Calculated properties

## orthorhombic intermetallic CaMg [Pnma]
DFT-r2SCAN results
unit cell volume: 249.8 Å³
number of atoms in the cell: 8

## trigonal MoSi2C3 [P3m1]
DFT-PBE results
volume of the conventional unit cell (Z = 1): 67.99 Å³
volume per atom: 11.33 Å³

## monoclinic BiSbTe3 [Cm]
PBE+D3(BJ) results
volume of the conventional unit cell (Z = 4): 635.1 Å³

## orthorhombic scandium indium nitride (Sc2InN3) [Pmmm]
MACE-MPA-0 (machine-learned potential) results
unit-cell volume (12 atoms): 143.5 Å³

## trigonal Sb3Al5N7P [P3m1]
DFT-PBEsol results
unit cell volume: 220.4 Å³
number of atoms in the cell: 16

## orthorhombic titanium molybdenum cobalt silicide (TiMoCo2Si2) [Pmc21]
PET-OMat-S+D3(BJ) (machine-learned potential) results
cell volume (Z = 2): 148.0 Å³
volume per atom: 12.33 Å³

## CsIBr [Cm]
AM05 results
unit cell volume (Z = 4): 653.4 Å³

## trigonal Sn2GeSSe5 [P3m1]
PET-MAD-S 1.6+D3(BJ) (machine-learned potential) results
unit-cell volume (9 atoms): 219.2 Å³
volume per atom: 24.35 Å³

## trigonal intermetallic TaCo3Ga2 [P-3m1]
DFT-r2SCAN results
unit-cell volume (6 atoms): 74.94 Å³

## tetragonal zinc gallium telluride (ZnGa2Te4) [I-42m]
r²SCAN+rVV10 results
unit cell volume: 419.2 Å³
number of atoms in the cell: 14

## monoclinic BeAg2SiS4 [Pc]
DFT-r2SCAN results
unit cell volume (Z = 2): 307.7 Å³

## cubic intermetallic V3Co3Ga2 [Pn-3m]
DFT-r2SCAN results
cell volume V (Z = 2): 192.8 Å³
volume per atom: 12.05 Å³